Simulation summary

## Ti<sub>2</sub>C [No. 164], double counting: fixed, bands: r2scan, kelvin: 600
r2SCAN+DMFT at 600 K with a fixed double counting results
magnetic-ion contribution to the states at the poorer edge of the DMFT gap (0 if there is no gap or a wide band sets it): 0.00 %

## HfTaC<sub>2</sub> [No. 166]
PBEsol+DMFT at 600 K with a fixed double counting results
magnetic-ion contribution to the states at the poorer edge of the DMFT gap (0 if there is no gap or a wide band sets it): 0.00 %

## FeNi<sub>4</sub>Sn<sub>4</sub> [No. 194], double counting: fixed, bands: pbesol, kelvin: 600
PBEsol+DMFT at 600 K with a fixed double counting results
magnetic-ion contribution to the states at the poorer edge of the DMFT gap (0 if there is no gap or a wide band sets it): 0.00 %

## Ti<sub>2</sub>Co [No. 227]
PBEsol+DMFT at 600 K with a fixed double counting results
magnetic-ion contribution to the states at the poorer edge of the DMFT gap (0 if there is no gap or a wide band sets it): 0.00 %